Calculated properties

DFT-PBE run on Lu2MnAl (Pbcm) finished: cell volume (16 atoms) = 343.5 Å³, volume per atom = 21.47 Å³
DFT-PBEsol run on BaZnAsF (P4/nmm, no. 129) finished: volume of the conventional unit cell = 165.4 Å³, number of formula units Z = 2
DFT-PBEsol run on HfZr3Se8 (P1) finished: unit cell volume = 271.2 Å³, number of formula units Z = 1
HSEsol run on pilsenite (Bi4Te3) finished: unit-cell volume (hexagonal axes) = 708.1 Å³, number of formula units Z = 3
MACE-MPA-0 (machine-learned potential) run on Pt2P3N (P21, no. 4) finished: volume of the unit cell (12 atoms) = 174.1 Å³
DFT-HSE06 run on MnCoAs4 (P2/m, no. 10) (remark: doubtful) finished: unit cell volume (6 atoms) = 91.15 Å³
SevenNet-l3i5 (machine-learned potential) run on Pd4Cu3Sn2 (C2/m, no. 12) finished: cell volume (18 atoms) = 277.5 Å³, volume per atom = 15.42 Å³
GFN1-xTB (tight binding) run on ordered In0.5Al0.5P0.5As0.5 (R3m, no. 160) finished: conventional cell volume (hexagonal axes) = 284.1 Å³, number of atoms in the cell = 12